Simulation summary

When hexagonal CoNbSe₄ [P6̄m2, #187] is calculated with vdW-DF-C09, the conventional cell volume is 116.9 Å³ and the number of atoms in the cell is 6.

We ran LAK on cubic LiNaO₄Se [F4̄3m, #216] and found that its conventional cell volume is 510.8 Å³ and its number of formula units Z is 4.